GeMg₃Rh₄ (No. 123) / r²SCAN / interband ε2 (0.5 eV) 22 / interband ε2 (0.75 eV) 20 / interband ε2 (1 eV) 18 / interband ε2 (1.25 eV) 17 / interband ε2 (1.5 eV) 18 / interband ε2 (2 eV) 18
AgHgSBr (Pmma) / r2SCAN+rVV10 (remark: has imaginary modes) / most imaginary phonon frequency -22 cm-1 / highest phonon frequency 345 cm-1 / highest longitudinal phonon frequency at gamma 345 cm-1
C₆H₅Cl₂NaO₄S (No. 14) / r2SCAN+rVV10 / electron mass (along b) 2.1 m_e / electron mass (along c) 12 m_e
InTaO4 (Pbcn) / HSE / calculated least direct gap 4.78 eV / calculated band gap with spin-orbit coupling 4.76 eV / calculated least direct gap with spin-orbit coupling 4.77 eV
K₃PaS₆Sn₂ (No. 12), N_S, Wyckoff 4i, x = 0.26, y = 0, z = 0.71, growth conditions giving the defect its lowest formation energy / r2SCAN+rVV10 with HSE06 band edges / formation energy with Fermi level in mid gap 1.49 eV
Tl2CuBr3Cl (Immm) / HSE / calculated least direct gap 0.78 eV
Sc3AuAl3Ge2 (P-62m) / r²SCAN / permittivity at 633 nm (ε1) 7.5 / permittivity at 633 nm (ε2) 20
Ti4AlC3 (P63/mmc) / r²SCAN / wavelength (dip in reflectance) 470 nm / reflectance (dip in reflectance) 46 %
Tl2SbBi (I-42d) / r²SCAN (remark: without LO-TO splitting) / highest zone-center phonon frequency 140 cm⁻¹
Hf2GaN (R3m), (11-20) surface, 4.8 Å film / r²SCAN / surface energy 1.97 J/m²
Ag₅Te₄Tl (No. 71) / HSE / calculated band gap 0.00 eV
half-Heusler BiNiSc, Hᵢ, optimal growth conditions for forming the defect / r2SCAN with HSE06 band edges (remark: further charges may be stable) / formation energy with Fermi level in mid gap 1.60 eV
BaSrPb4 (P2/m) / r²SCAN / density 7.971 g/cm³ / mean distance to the nearest neighbour 3.197 Å / lattice constant a 5.390 Å / lattice constant b 4.866 Å / lattice constant c 8.369 Å / β of the conventional cell 90.53 °
Co₂In₂Si₃ (No. 129) / r²SCAN / volume 16.0 Å³ per atom
LaInGeS4 (P21) / r2SCAN with spin–orbit coupling / undoped conductivity over relaxation time (best conducting, 900 K) 0.00026 ×10¹⁸ per Ω m s / undoped conductivity over relaxation time (second, 900 K) 0.00017 ×10¹⁸ per Ω m s / undoped conductivity over relaxation time (third, 900 K) 0.00015 ×10¹⁸ per Ω m s
O₇STe₂ (No. 31), Sn_Te / HSE (remark: further charges may be stable) / transition level above valence band (0/-2) 3.13 eV / transition level below conduction band (0/-2) 1.83 eV